Ge2Si (C2/m)
functional: Tersoff (force field)
cell volume V: 260.6 Å³
number of formula units Z: 4
volume per atom: 21.71 Å³

LuFeC2 (P4/nmm)
functional: r2SCAN+rVV10
cell volume V (8 atoms): 87.41 Å³

Pb2ZrHfO6 (Pmm2)
functional: SevenNet-0 (machine-learned potential)
cell volume V: 149.0 Å³
number of atoms in the cell: 10

KScP2S7 (C2)
functional: HSEsol
cell volume V: 541.0 Å³
number of formula units Z: 2
volume per atom: 24.59 Å³

tetragonal yttrium orthoniobate (I41/a)
functional: SevenNet-l3i5 (machine-learned potential)
cell volume V (24 atoms): 308.6 Å³

ThRhSbP (P4/nmm)
functional: GGA-PBEsol
cell volume V: 165.0 Å³
number of formula units Z: 2

wurtzite cadmium monosulfide (P63mc)
functional: PET-OMat-S+D3(BJ) (machine-learned potential)
cell volume V: 100.9 Å³
number of formula units Z: 2
volume per atom: 25.22 Å³

V2TiSi2C5 (P3m1)
functional: r²SCAN
cell volume V (Z = 1): 113.3 Å³
volume per atom: 11.33 Å³

Au2HgSiTe4 (I-42m)
functional: r²SCAN
cell volume V (16 atoms): 495.3 Å³

Sr2RuNbO6 (Fm-3m)
functional: GGA-PBEsol
cell volume V (40 atoms): 495.9 Å³

C38H40Cl6N6O2S2 (P-1)
functional: r2SCAN+D3(BJ)
remark: doubtful: the cell isn't fully relaxed
cell volume V: 999.4 Å³
number of formula units Z: 1

Ca4ScGa5 (P4/mmm)
functional: r²SCAN
cell volume V: 230.1 Å³
number of formula units Z: 1

clausthalite (lead monoselenide)
functional: r²SCAN
cell volume V (8 atoms): 235.8 Å³

Sc2Pd21P6 (Fm-3m)
functional: r²SCAN
cell volume V (116 atoms): 1738 Å³
volume per atom: 14.98 Å³

V4Pd (I4/mmm)
functional: PET-MAD-S 1.6 (machine-learned potential)
cell volume V (Z = 2): 136.1 Å³

KBa2Ta3O10 (Amm2)
functional: r²SCAN
cell volume V (Z = 2): 488.0 Å³

Na5HF4 (C2/m)
functional: SevenNet-0+D3(BJ) (machine-learned potential)
cell volume V: 248.4 Å³
number of atoms in the cell: 20

Ga4SnO8 (P2/m)
functional: r2SCAN+rVV10
cell volume V: 147.4 Å³
number of formula units Z: 1
volume per atom: 11.34 Å³

Ga2AlP2As (Pmm2)
functional: r²SCAN
cell volume V (12 atoms): 253.4 Å³
volume per atom: 21.11 Å³

NaP3O8 (C2/m)
functional: CHGNet 0.3.0 (machine-learned potential)
cell volume V: 273.4 Å³
number of atoms in the cell: 24

InGa2BAs2P2 (Cm)
functional: PET-OMat-S (machine-learned potential)
cell volume V: 335.7 Å³
number of formula units Z: 2

TaIrSi (Pnma)
functional: r²SCAN
cell volume V (12 atoms): 175.9 Å³

CuFeF4 (P21/c)
functional: r2SCAN+U
cell volume V: 131.3 Å³
number of formula units Z: 2

Zr4NiGa (I422)
functional: GGA-PBEsol
cell volume V (Z = 2): 223.9 Å³